formula  symmetry  method  result
orthorhombic yttrium scandium selenide (YScSe3)  Imm2  r2SCAN+rVV10  number of electrons in occupied 4d states per Y atom 1.8; number of electrons in occupied 3d states per Sc atom 1.6; number of electrons in occupied 4p states per Se atom 4.7; occupied Se 4p band centre relative to the VBM -2.13 eV
trigonal intermetallic Nb3Mn8Ir  P3m1  DFT-r2SCAN  number of electrons in occupied 4d states per Nb atom 4.4; Nb 4d-band center vs. EF (occupied states) -2.17 eV; number of electrons in occupied 3d states per Mn atom 5.7; Mn 3d-band center vs. EF (occupied states) -2.99 eV; number of electrons in occupied 5d states per Ir atom 8.0; Ir 5d-band center vs. EF (occupied states) -3.10 eV
tetragonal intermetallic Mn2IrGa  P4/mmm  DFT-r2SCAN  number of electrons in occupied 4p states per Ga atom 2.6; Ga 4p-band center vs. EF (occupied states) -4.14 eV
tetragonal intermetallic LaAg8Ga4  I4/mmm  DFT-r2SCAN  number of electrons in occupied 5d states per La atom 2.3; La 5d-band center vs. EF (occupied states) -2.33 eV; number of electrons in occupied 4f states per La atom 0.1; La 4f-band center vs. EF (occupied states) -2.34 eV; number of electrons in occupied 4d states per Ag atom 9.8; Ag 4d-band center vs. EF (occupied states) -5.16 eV
monoclinic bismuth manganese sulfide (Bi4MnS7)  C2/m  DFT-r2SCAN  number of electrons in occupied 6s states per Bi atom 1.9; occupied Bi 6s band centre relative to the VBM -10.43 eV; number of electrons in occupied 6p states per Bi atom 2.2; number of electrons in occupied 3d states per Mn atom 5.3; occupied Mn 3d band centre relative to the VBM -2.89 eV; number of electrons in occupied 3p states per S atom 4.7